EuSiN₂ (I4̄2d, No. 122) was studied in r²SCAN, where its density-of-states mass of conduction electrons equals 2.8 mₑ, its N_C (300 K) equals 1.2e+20 per cm³, its splitting between the lowest CB and the next like-spin CB equals 0.31 eV, its exchange splitting between the conduction band minima of the two spin channels equals 0.84 eV, its hole effective mass equals 16 mₑ and its hole DOS mass m_dh equals 9.0 mₑ.

Within r²SCAN, AgAu₅Zn₄ (C2/m, No. 12) is found to have a bulk elastic modulus of 126 GPa.

wurtzite InAs (P63mc) (+0.8% uniaxial strain along [0001]) was studied in rev-vdW-DF2, where its lowest optical phonon frequency at Γ (imaginary shown as negative) equals 46.01 1/cm.

Ni₆AuZn₂ (C2/m, No. 12) was studied in r²SCAN (remark: metallic, and in good metals electrons carry most of the heat), where its bulk-to-shear modulus ratio equals 2.77, its longitudinal sound velocity equals 5.03 km s⁻¹, its shear wave velocity equals 2.48 km s⁻¹, its Debye-averaged speed of sound equals 2.79 km s⁻¹, its Debye temperature T_D equals 365 K and its theoretical minimum κ_L equals 1.1 W m-1 K-1.

Within r²SCAN, Pd4GeSe8 (R-3m) is found to have a small-sphere absorption in water over the 400–700 nm range of 18 μm²/μm³ and a small-sphere absorption in water over the 700–1350 nm range of 5.2 μm²/μm³.

Rh₂ZnGa (Pmma, No. 51) was studied in r²SCAN, where its principal EFG component V_zz at the Zn site equals 0.93 ×10²¹ V/m², its (V_xx − V_yy)/V_zz at the Zn site equals 0.22, its modulus of the zinc nuclear quadrupole coupling e²Qq/h equals 2.73 MHz, its highest ν_NQR(Zn) equals 0.812 MHz, its principal EFG component V_zz at the Ga site equals -1.33 ×10²¹ V/m² and its (V_xx − V_yy)/V_zz at the Ga site equals 0.32.

Within r²SCAN, LaWN3 (R3m) is found to have an electron mass m* in the basal (ab) plane of 0.54 mₑ and an electron mass parallel to the c-axis of 0.63 mₑ.

An interstitial copper atom in ScI₃ (R3̄, No. 148) (at the allowed chemical potentials that minimize its formation energy) was studied in r2SCAN+rVV10 with HSE06 band edges (remark: further charges may be stable), where its formation energy for E_F in the middle of the band gap equals 0.95 eV.

Within r²SCAN, barium monoferrite (BaFe2S4) (I4/m) is found to have a highest spin moment in any atom-centred sphere of 3.16 Bohr magnetons.

BaLa2BeO5 (P21/c) was studied in r²SCAN, where its optical dielectric constant equals 4.37, its ionic permittivity equals 17.7, its n equals 2.09, its birefringence Δn equals 0.034, its electronic zero-frequency reflectivity R(0) equals 0.124 and its electronic contribution to the polarizability equals 16.0 Å³ per formula unit.

Nitrogen-site sulfur in YSi₃N₅ (P2₁2₁2₁, No. 19) (Wyckoff 4a (0.18, 0.7, 0.7), at the chemical potential limit that most favors the defect) was studied in r2SCAN with HSE06 band edges, where its formation energy at the VBM for charge state +1 equals -0.36 eV, its formation energy at the VBM for charge state 0 equals 3.85 eV and its formation energy at the VBM for charge state -1 equals 7.63 eV.

Sc₆CoGa₂ (P6̄2m, No. 189) was studied in r²SCAN, where its small-sphere absorption in water over the 400–700 nm range equals 18 μm²/μm³ and its small-sphere absorption in water over the 700–1350 nm range equals 5.9 μm²/μm³.

Cs₂Mn₃Se₄ (Ibam, No. 72) was studied in r2SCAN+rVV10, where its E_form equals -1.2 eV/atom.

TaMnCoIr (Pmmm, No. 47) was studied in r2SCAN + SOC, where its spin magnetization equals 1.16 T.

BaSrAu4Ag2Zn4 (C2/m) (at 3 GPa) was studied in r²SCAN, where its lowest optical phonon frequency at Γ (imaginary shown as negative) equals 40.31 1/cm.

Within r2SCAN+rVV10, Sn(100) on YPO4(100) (zircon structure) (remark: this method failed a lab check: a work of adhesion's change between two substrates) is found to have a W_sep of 0.50 J/m^2, a W_ad (capped at 2γ_metal) of 0.50 J/m^2 and a θ_c of 99 °.